Simulation summary

Crystal; Space group; Case; Method; Remark; Result
Ge3 Hf2 Ni2 Si1; No. 38; -; r²SCAN+rVV10; -; V/N 15.2 Å^3/atom
Ba2LaTaO6; P21/c; (111) surface, ending in 2 O over 2 O and O, from the bulk band edges; HSE06 hybrid DFT; -; E_vac − E_CBM 1.17 eV
Cu2 Hg1 O4; No. 88; Cr at the Cu position (Cr(Cu)); r²SCAN with HSE06 band edges; further charges may be stable; "zero-phonon line energy E_ZPL for capture of an electron by the defect with charge +2 0.97 eV; relaxation energy E_rel (electron capture, initial charge +2) 0.16 eV; average vibrational quantum for electron capture by a centre of charge +2 56 meV; lower bound on the HR factor for electron capture at charge +2 2.9; luminescence peak if a centre of charge +2 captures an electron radiatively 0.81 eV"
PrSbTe; P4/nmm; wavelength: 555, thickness: 200; PBEsol, from the optical spectrum; -; intraband plasma frequency 4.47 eV
As1 Ir4 Sb3 Se4; No. 146; -; r2SCAN meta-GGA; -; formation energy per atom -0.54 eV atom⁻¹
Ni2 Pd6 Pt1; No. 12; -; r2SCAN meta-GGA; -; magnetization M 0.46 Bohr magnetons per atom
O7 Pb1 Rb2 Si2; No. 15; -; r²SCAN shifted to the HSE06 gap; -; "RI (long-wavelength limit) 1.76; ε_∞ 3.09; refractive index at 589 nm 1.79; Δn (long-wavelength limit) 0.012; double refraction for 589 nm light 0.014; Abbe coefficient 31"
Nb1 O4 Sr2; No. 139; (101) surface; r2SCAN meta-GGA; -; E_vac − E_F 2.52 eV
Ga2 Mn1; No. 2; (212) surface; r2SCAN meta-GGA; -; E_vac − E_F 4.23 eV
Ca3 Fe2 O6; No. 139; -; HSE06 hybrid DFT; -; theoretical E_g 3.44 eV
C11H13N3O8; No. 2; -; HSE06 hybrid DFT; -; "theoretical minimum vertical gap between the valence and conduction bands 4.27 eV; theoretical E_g^SOC 4.15 eV"
As1 La1 O1 Sr1; No. 26; -; r²SCAN+rVV10; -; "La quadrupolar coupling constant C_Q (absolute value) 125 MHz; highest zero-field quadrupole resonance frequency of the La nuclei 26.7 MHz; EFG tensor eigenvalue V_zz for As 4.32 ×10²¹ V/m²; (V_xx − V_yy)/V_zz at the As site 0.72; As quadrupolar coupling constant C_Q (absolute value) 32.5 MHz; highest zero-field quadrupole resonance frequency of the As nuclei 17.6 MHz"
O7 Sr1 Ti2 Zn2; No. 44; at T = 600 K; r2SCAN meta-GGA; -; "frequency ω at which the normalized cumulative κ_L reaches 50% 62 cm⁻¹; frequency ω at which the normalized cumulative κ_L reaches 90% 319 cm⁻¹"
C1 Ge1 Sn2; No. 12; -; GGA-PBEsol; doubtful: the cell and its end members may not have kept one structure; energy of mixing ΔE_mix (reference states: SnGe and SnC, both in space group C2/m) 153.7 meV atom⁻¹
S1 Sr4 Te3; No. 13; -; r²SCAN+rVV10; -; elastic stiffness C46 10.8 GPa
cubic CdSe(111)A on top of NiTiO3(0001); -; -; r²SCAN+rVV10; -; "interfacial work of separation 0.880 J/m^2; shortest nearest-neighbor distance across the interface 2.34 angstrom; interface dipole 0.0575 eV"